Computed values

1. BPd₂Rh₄Sn₂ (space group I4/mmm, no. 139): r2SCAN distance to the convex hull 37 meV per atom, cohesion energy 5.16 eV atom⁻¹, DOS(E_F) 0.73 per eV per atom, unrenormalised electronic heat capacity coefficient 15.39 mJ/(mol K²), density ρ 11.03 g/cm^3, formation enthalpy with spin-orbit coupling -0.418 eV atom⁻¹
2. Fe₅Mn (space group Cm, no. 8): r2SCAN distance to the convex hull 149 meV per atom, cohesion energy 4.28 eV atom⁻¹, DOS(E_F) 0.67 per eV per atom, unrenormalised electronic heat capacity coefficient 9.54 mJ/(mol K²), density ρ 7.35 g/cm^3
3. BaIrO₆Ti (space group P312, no. 149): r2SCAN constant-volume heat capacity (Cv, 50 K) 38.7 J/(mol K), constant-volume heat capacity (Cv, 100 K) 79.2 J/(mol K), constant-volume heat capacity (Cv, 200 K) 138.6 J/(mol K), constant-volume heat capacity (Cv, 298 K) 172.8 J/(mol K), constant-volume heat capacity (Cv, 600 K) 208.8 J/(mol K), constant-volume heat capacity (Cv, 1000 K) 218.7 J/(mol K)
4. nickel titanium (TiNi) (space group I4/mmm, no. 139): r2SCAN distance to the convex hull 47 meV per atom, cohesion energy 5.02 eV atom⁻¹, DOS(E_F) 1.02 per eV per atom, unrenormalised electronic heat capacity coefficient 4.80 mJ/(mol K²), density ρ 6.60 g/cm^3; vs experimental value: TiNi (phase not stated): density = 6.5 g/cm³ (shape-memory alloy)
5. langasite-type Al₃NbO₁₄Si₂Sr₃: r2SCAN S_vib(50 K) 25 J/(mol K), S_vib(100 K) 101 J/(mol K), S_vib(200 K) 262 J/(mol K), S_vib(298 K) 405 J/(mol K), S_vib(600 K) 727 J/(mol K), S_vib(1000 K) 998 J/(mol K)
6. Bi₂Ru (space group C2/m, no. 12): PBEsol+DMFT electronic specific heat coefficient C_el/T 4.752 mJ/(mol K²)
7. N₂O₅Zr₄ (space group I4cm, no. 108): r2SCAN S_vib(50 K) 7 J/(mol K), S_vib(100 K) 36 J/(mol K), S_vib(200 K) 116 J/(mol K), S_vib(298 K) 188 J/(mol K), S_vib(600 K) 351 J/(mol K), S_vib(1000 K) 484 J/(mol K)
8. Au₅Sr₂Zn₂ (space group P4/mmm, no. 123): r2SCAN distance to the convex hull 106 meV per atom, cohesion energy 3.16 eV atom⁻¹, DOS(E_F) 0.27 per eV per atom, unrenormalised electronic heat capacity coefficient 5.76 mJ/(mol K²), density ρ 11.02 g/cm^3, formation enthalpy with spin-orbit coupling -0.515 eV atom⁻¹
9. Ga₉PdSc₂ (space group P4/mmm, no. 123): r2SCAN distance to the convex hull 76 meV per atom, cohesion energy 3.52 eV atom⁻¹, DOS(E_F) 0.29 per eV per atom, unrenormalised electronic heat capacity coefficient 8.2 mJ/(mol K²), density ρ 6.89 g/cm^3
10. Ni(O2)F (space group C2221): r2SCAN+U distance to the convex hull 190 meV per atom, DOS(E_F) 0.12 per eV per atom, unrenormalised electronic heat capacity coefficient 1.12 mJ/(mol K²), density ρ 4.58 g/cm^3
11. HfV2Mn3 (space group P4/mmm): PBEsol+DMFT electronic specific heat coefficient C_el/T 26.358 mJ/(mol K²)
12. ordered ScP₀.₂₅Sb₀.₇₅ (space group Cmmm, no. 65): PET-OMAD-S (machine-learned potential) lowest q = 0 optical phonon frequency ν_opt (minus sign if imaginary) 70.55 1/cm, average linear thermal expansion coefficient at 300 K 13.46 ×10⁻⁶ K⁻¹, average Grüneisen parameter at 300 K 1.699, isobaric heat capacity at 300 K 47.78 J/(mol K), entropy at 298.15 K 65.28 J/(mol K)
13. Ba₃Fe₂LaO₉ (space group P3̄m1, no. 164): r2SCAN+U distance to the convex hull 76 meV per atom, DOS(E_F) 0.17 per eV per atom, unrenormalised electronic heat capacity coefficient 6.0 mJ/(mol K²), density ρ 6.30 g/cm^3
14. GeO₆SnTi (space group P3̄1c, no. 163): r2SCAN S_vib(50 K) 4.5 J/(mol K), S_vib(100 K) 25.2 J/(mol K), S_vib(200 K) 81.9 J/(mol K), S_vib(298 K) 137.7 J/(mol K), S_vib(600 K) 268.2 J/(mol K), S_vib(1000 K) 376.2 J/(mol K)
15. Al₄CoLa (space group Cmcm, no. 63): PBEsol+DMFT electronic specific heat coefficient C_el/T 6.180 mJ/(mol K²)
16. Hf4PtPd (space group P4/mmm): PBEsol+DMFT electronic specific heat coefficient C_el/T 7.878 mJ/(mol K²)
17. NbTa₂ (space group I4/mmm, no. 139): PBEsol+DMFT electronic specific heat coefficient C_el/T 9.390 mJ/(mol K²)
18. Ba5PtAu2O (space group Cmc21): r2SCAN distance to the convex hull 42 meV per atom, cohesion energy 4.00 eV atom⁻¹, DOS(E_F) 0.48 per eV per atom, unrenormalised electronic heat capacity coefficient 10.08 mJ/(mol K²), density ρ 6.86 g/cm^3, formation enthalpy with spin-orbit coupling -1.142 eV atom⁻¹
19. Br₆Cs₂NaNi (space group P3̄m1, no. 164): r2SCAN+U+rVV10 distance to the convex hull 73 meV per atom, DOS(E_F) 0.24 per eV per atom, unrenormalised electronic heat capacity coefficient 5.6 mJ/(mol K²), density ρ 4.38 g/cm^3
20. O₅Pt₂Se (space group Cmcm, no. 63): PET-MAD, harmonic, at constant volume, on a structure that the potential relaxed and DFT didn't constant-volume heat capacity C_V at 298 K (MLIP, harmonic approximation) 148.8 J/(mol K)
21. Cr5Ge3 (space group I4/mcm): r2SCAN mass-specific heat capacity at 300 K 0.413 J/(g K), electronic specific heat C_el 4.0 J/(mol K)
22. tantalum borate (TaBO₄) (space group I4₁/amd, no. 141): r2SCAN, quasi-harmonic to first order, at constant pressure, with the electrons' part, if any C_P (r²SCAN, T = 300 K) 89.4 J/(mol K)
23. GeLa₂Ru (space group Amm2, no. 38): PBEsol+DMFT electronic specific heat coefficient C_el/T 4.844 mJ/(mol K²)
24. rock-salt holmium monoselenide (HoSe) (space group Fm3̄m, no. 225): r2SCAN distance to the convex hull 7 meV per atom, DOS(E_F) 0.46 per eV per atom, unrenormalised electronic heat capacity coefficient 2.20 mJ/(mol K²), density ρ 8.74 g/cm^3